Computed values

Task: estimate the r2SCAN+rVV10 result for a self-trapped electron polaron in C6H11N3 (C2/c).
Answer: self-trapping energy EST 0.58 eV, level depth from the CBM (E_CBM − E) 2.74 eV and lattice distortion energy 2.16 eV

Q: What does r2SCAN with HSE06 band edges give for Va_La in PdZnLa2O6 (P21/c) (chemical potentials set by the host's decomposition products)?
A: The formation energy (EF = Eg/2) is 4.41 eV.

Q: What does r²SCAN give for TaScP (Pnma) (600 K)?
A: The cubic anharmonic force as a percentage of the harmonic force at classical thermal displacements is 17, the percentage of the inverse lifetime of heat-carrying phonons due to four-phonon collisions is 4 and the 100 × κC/(κP + κC) is 2.

Q: What does r2SCAN with HSE06 band edges give for H_i in ZnBeSi2As4 (I-4)?
A: The (1+/1-) CTL above the VBM is 0.82 eV and the (1+/1-) CTL below the CBM is 0.94 eV.

Task: estimate the r²SCAN result for RhMgLa2O6 (P-1).
Answer: absolute value of the nuclear quadrupole coupling constant of magnesium 1.69 MHz, frequency of the uppermost Mg NQR line 0.487 MHz, EFG Vzz (Rh) -12.4 ×10²¹ V/m² and electric field gradient asymmetry η at the rhodium nucleus 0.57

Q: What does HSE give for PbBi6O20P4 (P-1)?
A: The calculated E_gap is 4.7 eV.

Q: What does r2SCAN+rVV10 with HSE06 band edges give for a Cu3TaSe4 (110) [P-43m]/FeS2 (100) [Pa-3] stack, fit 2?
A: The VBO (Cu3TaSe4 relative to FeS2) is 0.895 eV and the CBO (Cu3TaSe4 relative to FeS2) is 1.05 eV.

Q: What does GGA-PBEsol give for GaLi4Br5 (I4/m)?
A: The electron effective mass is 0.36 m₀.

Q: What does r2SCAN+rVV10 give for InAgNa2I6 (R3)?
A: The occupied I 5p band center relative to the valence band maximum is -1.37 eV.

Task: estimate the r2SCAN+rVV10 with HSE06 band edges result for a TiO2 (101) [P42/mnm]/ZnSiO3 (100) [C2/c] stack.
Answer: VBO (TiO2 relative to ZnSiO3) 1.43 eV and CBO (TiO2 relative to ZnSiO3) -0.75 eV

Task: estimate the r2SCAN+rVV10 result for RbK5O3 (C2/m).
Answer: electron effective mass along b 0.39 m₀, effective mass of electrons at an angle of 11° to [10−1] 0.40 m₀ and effective mass of electrons at an angle of 2° to [101] 0.50 m₀

Q: What does r²SCAN give for IrMn2Ge (P4/mmm)?
A: The logarithmic volume derivative of the magnetic moment is 0.66 and the bulk modulus (K) is 159 GPa.